Computed values

Cu2SiSeS2 (No. 44), Cu on the Si site (Cu_Si), in the growth environment that most promotes this defect by r2SCAN with HSE06 band edges (remark: further charges may be stable) → energy of formation for net charge 0 with the electron chemical potential at the VBM 1.51 eV, energy of formation for net charge -1 with the electron chemical potential at the VBM 1.61 eV, energy of formation for net charge -2 with the electron chemical potential at the VBM 2.76 eV, energy of formation for net charge -3 with the electron chemical potential at the VBM 4.58 eV
rhombohedral Y6WO12 (01-12) with an α-CaF2 (110) overlayer by r2SCAN+rVV10 → work of separation 1.56 J m⁻², shortest distance across the interface 2.24 Å, interface dipole 0.726 eV
Nb2Pd (No. 139), (101) facet by r2SCAN meta-GGA → surface energy σ 1.97 J m⁻²
Ti3TaC2 (No. 166), neutral vacant C site (Va_C) (next to 2 Ta and 4 Ti), 24-atom supercell, referenced to the pure elements by PET-OMat-S (machine-learned potential) → ΔE_f 2.69 eV
Ag2InF5 (No. 63), p-type transport by HSE06 with spin–orbit coupling → (S²σ/τ)_max at T = 300 K 12 ×10¹⁰ W/(m K² s), (S²σ/τ)_max at T = 600 K 13 ×10¹⁰ W/(m K² s), (S²σ/τ)_max at T = 900 K 13 ×10¹⁰ W/(m K² s)
ScSiTe3 (No. 162), p-type transport by r2SCAN with spin–orbit coupling (remark: The undoped crystal's own electrons and holes change the coefficient by 10 μV/K or more up to 10¹⁸ per cm³ at 600 K and up to 10¹⁹ at 900 K, and the second set's often at heavier doping and lower temperature too. Those values hang on the gap, and on giving electrons and holes the same relaxation time. r2SCAN usually makes a gap too narrow. HSE06 gives these bands a gap of 0.97 eV) → thermopower at 300 K for a doping level of 1e+18 cm⁻³ 427 μV/K, thermopower at 300 K for a doping level of 1e+19 cm⁻³ 241 μV/K, thermopower at 300 K for a doping level of 1e+20 cm⁻³ 108 μV/K, thermopower at 300 K for a doping level of 1e+21 cm⁻³ 30 μV/K
PbAt2, 2D sheet, bilayer, one layer rotated by 180°, At directly above At by r2SCAN+rVV10+SOC → bilayer binding energy 0.132 J m⁻²
Ca2Ru3O8 (C2/m) by HSE06 hybrid DFT → calculated E_g^dir 1.84 eV
LaY5P6 (No. 12) by r2SCAN meta-GGA → C11 163 GPa, C12 43.1 GPa, C13 54.5 GPa, C22 163 GPa, C23 54.8 GPa, C33 151 GPa
RhPdPt2 (No. 123) by r2SCAN meta-GGA → 4d orbital population per Rh atom (occupied states) 8.1, barycentre of the filled part of the Rh 4d band referenced to the Fermi energy -2.92 eV, 4d orbital population per Pd atom (occupied states) 9.2, barycentre of the filled part of the Pd 4d band referenced to the Fermi energy -2.76 eV, 5d orbital population per Pt atom (occupied states) 8.9, barycentre of the filled part of the Pt 5d band referenced to the Fermi energy -3.41 eV
ScPuCl6 (No. 12) by r2SCAN+rVV10 → electron effective mass 8.90 m_e
KPrP4O12 (P21) by r2SCAN meta-GGA → electric field gradient V_zz at K 2.15 ×10²¹ V/m², η_Q(K) 0.64, K quadrupolar coupling constant C_Q (absolute value) 3.13 MHz, K NQR frequency ν_NQR (highest line) 1.67 MHz
Ni3PtGa2 (No. 65) by r2SCAN meta-GGA → avg. Bader vol. (Ni) 11.3 Å^3, avg. Bader vol. (Pt) 17.5 Å^3, avg. Bader vol. (Ga) 11.4 Å^3
Ge4Se9 (Pca21), interstitial H, in the growth that favours it most by r2SCAN+rVV10 with HSE06 band edges → defect formation energy at mid-gap 1.42 eV
CdPbZr6 (P4/nmm), 2 + 2 superlattice by BLYP → density of electronic states g(E) within roughly 0.4 eV on either side of the Fermi level 1.062 states/eV per atom
LaZnPO (No. 129) by r2SCAN meta-GGA → average partial charge on lanthanum by Bader partitioning 2.03 e, average partial charge on zinc by Bader partitioning 0.60 e, average partial charge on phosphorus by Bader partitioning -1.29 e, average partial charge on oxygen by Bader partitioning -1.34 e
Ta4CoAl (No. 124) by r2SCAN meta-GGA → interband contribution to ε_2 at 3 eV 16, interband contribution to ε_2 at 5 eV 12
TcCuF6 (No. 148) by DFT (PBEsol) → volume per atom 12.4 Å3/atom
Mo2Cu3Ga8 (No. 220) by r2SCAN meta-GGA → volume per atom 16.2 Å3/atom
FeTlO3 (No. 148), +2.25% shear, axes [1-100] and [11-20] by DFT (PBEsol) → maximum site-projected spin moment 1.917 Bohr magnetons, strain energy E_s 1.080 meV per atom, stress in shear 1.117 GPa
wurtzite CdSe (No. 186), Ta replacing Cd (Ta_Cd) by r2SCAN+rVV10 with HSE06 band edges (remark: further charges may be stable) → FWHM at 300 K of the luminescence from electron capture by a centre of charge +3 0.27 eV
gamma-Ge3N4 (No. 227), N on the Ge site (N_Ge), 8a site (0.12, 0.12, 0.12), in equilibrium with the host's decomposition products by r2SCAN with HSE06 band edges (remark: further charges may be stable) → defect formation energy at mid-gap 7.11 eV
antifluorite Be2C by r2SCAN meta-GGA → calculated E_g^dir 4.65 eV
BaThTe4 (No. 12) by r2SCAN+rVV10 → density of states at the Fermi level 0.086 per eV per atom
CdLa2VO6 (R-3), on the lattice of MgLa2VO6 by r2SCAN meta-GGA → minimum optical phonon frequency ω_min at the Γ point (imaginary modes negative) -49.50 1/cm
anti-Ruddlesden-Popper Ca4P2O by HSE06 hybrid DFT → calculated band gap E_g 2.05 eV
Sn4GeSi7 (P3m1) by DFT (PBEsol) → formation energy 0.16 eV per atom
P63/mmc Co(0001) on Fm-3m ZrO2(111) by r2SCAN+rVV10 (remark: this method failed a lab check: work of separation) → work of separation 1.14 J m⁻²
β-Zn2V2O7 (No. 12), p-type transport by r2SCAN with spin–orbit coupling → thermopower at 600 K for a doping level of 1e+18 cm⁻³ 761 μV/K, thermopower at 600 K for a doping level of 1e+19 cm⁻³ 562 μV/K, thermopower at 600 K for a doping level of 1e+20 cm⁻³ 366 μV/K, thermopower at 600 K for a doping level of 1e+21 cm⁻³ 179 μV/K
LaY2In6 (No. 191) by r2SCAN meta-GGA → R(450 nm) 56 %, R(550 nm) 60 %, R(633 nm) 60 %, R(650 nm) 60 %
LaAcAs2 (No. 166) by r2SCAN+rVV10 → in-plane (ab) hole effective mass 0.35 m_e, hole effective mass along [001] 0.37 m_e
K2MgZr2Se6 (No. 12) by HSE06 hybrid DFT → calculated E_g^dir 2.40 eV, calculated fundamental gap including spin–orbit effects 1.70 eV, calculated E_g^dir (with SOC) 2.25 eV